zirconium tin carbide MAX phase; DFT (r2SCAN); spin polarization P of the electric current (P < 0 for minority spin): 0.0 %
BaCu2S2 (I4/mmm); MACE-MPA-0 (machine-learned potential); ΔEf: -0.9 eV per atom
Zr2S (P-3m1); r2SCAN+rVV10; ρ_calc: 5.89 g/cm³; formation energy ΔEcp relative to the most competing phases: 18 meV atom⁻¹; cohesive energy: 6.28 eV per atom; electronic DOS g(EF): 0.32 per eV per atom
MgAuSn (P6_3mc); DFT (PBEsol); lowest q = 0 optical phonon frequency ν_opt (minus sign if imaginary): 43.67 cm⁻¹; phonon-limited in-plane resistivity ρab at 300 K: 12.08 uOhm cm; phonon-limited resistivity along the c axis at 300 K: 16.68 uOhm cm; e-ph coupling constant: 0.432; electronic mean free path ℓ at 300 K: 10.27 nm